Calculated properties

AgZr6N4 (Cmcm, orthorhombic)
functional: DFT-r2SCAN
mean Bader charge on silver atoms: -1.96 e
mean Bader charge on zirconium atoms: 1.64 e
mean Bader charge on nitrogen atoms: -1.97 e

NaTlCdTe2 (C2/m, monoclinic)
functional: r2SCAN+rVV10
mean Bader charge on sodium atoms: 0.83 e
mean Bader charge on thallium atoms: 0.44 e
mean Bader charge on cadmium atoms: 0.57 e
mean Bader charge on tellurium atoms: -0.92 e

Ba6BiP2Br3 (C2/m, monoclinic)
functional: r2SCAN+rVV10
mean Bader charge on barium atoms: 1.36 e
mean Bader charge on bismuth atoms: -1.76 e
mean Bader charge on phosphorus atoms: -1.91 e
mean Bader charge on bromine atoms: -0.86 e

LaNi2Zn2 (I4/mmm)
functional: DFT-r2SCAN
mean Bader charge on lanthanum atoms: 1.45 e
mean Bader charge on nickel atoms: -0.68 e
mean Bader charge on zinc atoms: -0.05 e

Mg2Pd4CuSb (R-3m, rhombohedral)
functional: DFT-r2SCAN
mean Bader charge on magnesium atoms: 1.61 e
mean Bader charge on palladium atoms: -0.84 e
mean Bader charge on copper atoms: 0.04 e
mean Bader charge on antimony atoms: 0.12 e

C3BiH9 (P-1, triclinic)
functional: r2SCAN+rVV10
mean Bader charge on carbon atoms: -0.38 e
mean Bader charge on bismuth atoms: 0.98 e
mean Bader charge on hydrogen atoms: 0.02 e

SrIrIn3 (P21/m)
functional: DFT-r2SCAN
mean Bader charge on strontium atoms: 1.34 e
mean Bader charge on iridium atoms: -1.48 e
mean Bader charge on indium atoms: 0.05 e

RbCoAsF6 (P1, triclinic)
functional: r2SCAN+U
mean Bader charge on rubidium atoms: 0.93 e
mean Bader charge on cobalt atoms: 1.51 e
mean Bader charge on arsenic atoms: 2.06 e
mean Bader charge on fluorine atoms: -0.75 e

Sr3InGaSi2 (Imm2, orthorhombic)
functional: DFT-r2SCAN
mean Bader charge on strontium atoms: 1.34 e
mean Bader charge on indium atoms: -0.54 e
mean Bader charge on gallium atoms: -0.62 e
mean Bader charge on silicon atoms: -1.43 e

YbAu3Ga7 (R-3c, rhombohedral)
functional: DFT-r2SCAN
mean Bader charge on ytterbium atoms: 1.48 e
mean Bader charge on gold atoms: -1.19 e
mean Bader charge on gallium atoms: 0.30 e

La8As3PTe4 (R-3m, rhombohedral)
functional: r2SCAN+rVV10
mean Bader charge on lanthanum atoms: 1.59 e
mean Bader charge on arsenic atoms: -1.81 e
mean Bader charge on phosphorus atoms: -1.89 e
mean Bader charge on tellurium atoms: -1.35 e

GeIrSe (P2_1/c, monoclinic)
functional: DFT-r2SCAN
mean Bader charge on germanium atoms: 0.67 e
mean Bader charge on iridium atoms: -0.33 e
mean Bader charge on selenium atoms: -0.34 e

Ca2PdAu (P4/mmm, tetragonal)
functional: DFT-r2SCAN
mean Bader charge on calcium atoms: 1.36 e
mean Bader charge on palladium atoms: -1.39 e
mean Bader charge on gold atoms: -1.34 e

Tl2SeBr6 (P2_1/c, monoclinic)
functional: r2SCAN+rVV10
mean Bader charge on thallium atoms: 0.74 e
mean Bader charge on selenium atoms: 0.86 e
mean Bader charge on bromine atoms: -0.39 e

C16H16HgN2O8S2 (P-1, triclinic)
functional: r2SCAN+rVV10
mean Bader charge on nitrogen atoms: 0.88 e
mean Bader charge on hydrogen atoms: 0.10 e
mean Bader charge on mercury atoms: 0.90 e
mean Bader charge on carbon atoms: 0.07 e
mean Bader charge on oxygen atoms: -0.73 e
mean Bader charge on sulfur atoms: 0.22 e

LaFe4Al8 (I4/mmm, tetragonal)
functional: DFT-r2SCAN
mean Bader charge on lanthanum atoms: 1.24 e
mean Bader charge on iron atoms: -1.40 e
mean Bader charge on aluminum atoms: 0.55 e